Simulation summary

HSE06 gives Ti4Al (I4/m) a conventional cell volume (10 atoms) of 167.4 Å³ and a volume per atom of 16.74 Å³. LDA predicts that Ba2HgH6 (I4/mmm) has a conventional cell volume of 250.2 Å³ and a number of atoms in the cell of 18. MACE-MPA-0+D3(BJ) (machine-learned potential) gives lithium aluminium oxide (LiAlO2) (I-42d, No. 122) a conventional cell volume of 162.9 Å³, a number of atoms in the cell of 16 and a volume per atom of 10.18 Å³. HSE06 gives c-hafnium(IV) oxide a conventional cell volume of 129.2 Å³ and a number of atoms in the cell of 12. r2SCAN gives GaMg2Ni3O8 (C2/m, No. 12) a conventional cell volume of 280.6 Å³ and a number of atoms in the cell of 28. PBEsol predicts that C2GeSi (R3m, No. 160) has a conventional cell volume (hexagonal axes) of 133.3 Å³, a number of formula units Z of 3 and a volume per atom of 11.11 Å³. PET-OMat-S (machine-learned potential) gives Cu3CTe (Amm2) (remark: doubtful) a conventional cell volume (Z = 2) of 139.6 Å³ and a volume per atom of 13.96 Å³. vdW-DF2 predicts that MgO4Zn3 (P-4m2, No. 115) has a conventional cell volume of 102.9 Å³, a number of formula units Z of 1 and a volume per atom of 12.86 Å³.